DFT results

CuSb2Sn (Cmmm) | HSE | volume of the unit cell (8 atoms) 193.1 Å³
AsN6PZn4 (Cm) | vdW-DF3-opt1 | volume of the unit cell (24 atoms) 265.1 Å³